DFT results

1. I6LiRb2V (C2/m, monoclinic): r2SCAN+U+rVV10 minimum V–I interatomic distance 2.79 Å, minimum Li–I interatomic distance 2.88 Å, minimum Rb–I interatomic distance 3.59 Å
2. Li2NpO6Pb2 (P-3, trigonal): r2SCAN+rVV10 shifted to the HSE06 gap real part of the refractive index at 589 nm with the electric field perpendicular to c 2.21, refractive index at 589 nm for light polarized along c 2.20
3. OsTaZr (P4/nmm, tetragonal): r2SCAN mass density 14.30 g/cm³, decomposition energy (negative if stable) 72 meV atom⁻¹, E_coh 7.65 eV/atom, total DOS at the Fermi energy 0.40 per eV per atom
4. Ca7Mn7O22SrTi (Cm, monoclinic): r2SCAN+U saturation magnetic polarisation Js 0.46 T, spin polarization ratio at the Fermi level 100 %
5. CaSbSr (I4/mmm, tetragonal), under 2 GPa: LDA+SOC lowest optical-branch frequency at the BZ center (negative for an imaginary mode) 65.99 cm-1
6. Cs2Rb2CdAs2 (R-3m): r2SCAN + SOC SOC-induced valence-band spin splitting 0.00 meV, valence-band spin-splitting coefficient α 0.00 eV Å, CB spin splitting 0.00 meV, conduction-band spin-splitting coefficient α 0.00 eV Å
7. B4ScY (Immm, orthorhombic): PBEsol lowest optical-branch frequency at the BZ center (negative for an imaginary mode) 199.5 cm-1, electron-phonon mass enhancement parameter λ 0.344, mean free path of electrons at room temperature 10.50 nm
8. C10H8Cl2CuI2N2 (P-1): LDA maximum spin magnetic moment on a single atom 0.494 Bohr magnetons
9. Al4As4CdSe (R3m, rhombohedral), positive charge carriers (holes): r2SCAN + SOC maximum power factor divided by relaxation time at room temperature with a Seebeck coefficient magnitude of at least 100 μV/K 4.2 ×10¹⁰ W/(m K² s)
10. Cd2Mg3STe4 (R3m): PBEsol cell volume per atom 31.6 A^3/atom
11. C10H10Br2CdN2 (Pnnm, orthorhombic): r2SCAN r2SCAN gap without SOC 3.16 eV
12. CdP4 (P21/c), on the r2SCAN structure: r2SCAN with independent particles and HSE06's gap, where absorption reaches 1 per μm (remark: by direct transitions alone, 0.32 eV above the indirect gap) calculated Eg^opt 1.35 eV [observed: band gap 1.0 eV (monoclinic)]